FrPdAtO6 (space group P312)
functional: DFT-r2SCAN
electrons per atom (filled shells, Pd 4d): 7.8
band centre from the valence band top (filled shells, Pd 4d): -3.58 eV
electrons per atom (filled shells, At 6p): 1.6
band centre from the valence band top (filled shells, At 6p): -5.42 eV
electrons per atom (filled shells, O 2p): 4.8
band centre from the valence band top (filled shells, O 2p): -2.28 eV

TiIrZn (space group Cmcm)
functional: DFT-r2SCAN
electrons per atom (filled shells, Ti 3d): 2.9
band centre from the Fermi level (filled shells, Ti 3d): -2.17 eV
electrons per atom (filled shells, Ir 5d): 8.2
band centre from the Fermi level (filled shells, Ir 5d): -3.10 eV
electrons per atom (filled shells, Zn 3d): 9.9
band centre from the Fermi level (filled shells, Zn 3d): -7.58 eV

MgPdAuZn (space group Pmmm)
functional: DFT-r2SCAN
electrons per atom (filled shells, Pd 4d): 9.6
band centre from the Fermi level (filled shells, Pd 4d): -3.18 eV
electrons per atom (filled shells, Au 5d): 9.8
band centre from the Fermi level (filled shells, Au 5d): -5.29 eV
electrons per atom (filled shells, Zn 3d): 10
band centre from the Fermi level (filled shells, Zn 3d): -7.64 eV

NbFeCoIn (space group F-43m)
functional: DFT-r2SCAN
electrons per atom (filled shells, In 5s): 1.1
band centre from the Fermi level (filled shells, In 5s): -7.19 eV
electrons per atom (filled shells, In 5p): 2.6
band centre from the Fermi level (filled shells, In 5p): -3.50 eV